Calculated properties

1. Y3CuGeSe7 (No. 173), missing Cu atom (v_Cu): HSE06 (remark: further charges may be stable) E(+1/-1) - E_VBM 0.25 eV, E_CBM - E(+1/-1) 1.81 eV
2. CdSe (No. 186), n-type conduction: r²SCAN with spin–orbit coupling thermoelectric power at 600 K and a carrier density of 1e+18 cm⁻³ -295 μV/K, thermoelectric power at 600 K and a carrier density of 1e+19 cm⁻³ -126 μV/K
3. RaV(PO4)2 (C2/m): r²SCAN+U effective mass of electrons 4.80 m0
4. NaLa2(CO3)3F (No. 187): r2SCAN powder d_eff 2.96 pm/V, largest second-harmonic generation d coefficient for all-parallel polarisations 4.28 pm/V, Miller's ratio 0.382 pm/V
5. Ca2Zn7Ga (P-4m2), Au substituting for Zn (site 2 of 5), 7.14% Au: HSE06 density of electronic states g(E) within roughly 0.4 eV on either side of the Fermi level 0.362 states/eV per atom
6. PrHo3S6 (No. 11), Pr antisite on the Ho site (Pr_Ho), lattice site 2e (0.68, 0.25, 0.0), growth environment where the defect forms most readily: r²SCAN with HSE06 band edges formation energy in the +2 charge state with the Fermi level at the valence band maximum 0.52 eV, formation energy in the 0 charge state with the Fermi level at the valence band maximum -0.02 eV
7. CeIr2 (No. 227): MACE-MPA-0 (a learned potential that was trained on PBE), at its own relaxed structure and not DFT's formation energy per atom -0.78 eV per atom
8. CsKIn2Cl6 (No. 146): MACE-MPA-0 (machine-learned potential) B_0 16 GPa
9. Na2InGaH4 (No. 38), uniaxial strain ∥ [001]: +2.4%: HSE06 calculated minimum vertical band gap 1.452 eV, strain energy per atom 1.080 meV per atom, σ_uniaxial (tensile > 0) 0.856 GPa
10. CaPt2As2 (No. 129): r2SCAN reflectance at a wavelength of 450 nm 38 %, reflectance at a wavelength of 550 nm 45 %, reflectance at a wavelength of 633 nm 58 %, reflectance at a wavelength of 650 nm 61 %
11. cubic GaAs(110)/tetragonal AlGaAs2(100) [zincblende (110)] stack, fit 3: r²SCAN+rVV10 with HSE06 band edges (remark: this method missed its lab check) valence band offset of the film with respect to the substrate 0.29 eV, conduction band offset of the film with respect to the substrate -0.15 eV [expt.: the interface of GaAs with Ga0.5Al0.5As: valence band offset 210 meV (in size, deduced from two-dimensional hole gas at modulation-doped heterojunction)]
12. MgInVO4 (No. 74): PBEsol density of electronic states g(E) within roughly 0.4 eV on either side of the Fermi level 0.389 states/eV per atom, spin polarisation in the vicinity of the Fermi level 99.24 %, largest on-site spin moment 1.806 μ_B
13. Na3CuAgAuC6 (No. 8): r²SCAN+SOC direction-averaged hole mass m_h (harmonic mean) 1.142 m0, E_mix (ref. Na3Ag2AuC6 and Na3Cu2AuC6, both C2/m) 0.710 meV per atom
14. CoPdAg2In (No. 156), ε_biax = +0.8% in the (0001) plane: PBEsol+DMFT maximum long-time d-shell magnetic moment in the paramagnetic phase 1.890 μ_B, largest instantaneous d-electron local moment 1.969 μ_B
15. AgPdTe3 (P-1): r²SCAN+rVV10 minimum Pd–Te interatomic distance 2.65 Å, minimum Ag–Te interatomic distance 2.76 Å
16. La2Pd4Ga3Sb (No. 115): r2SCAN real relative permittivity (n² − k²) at 633 nm -7.7, ε″(633 nm) 16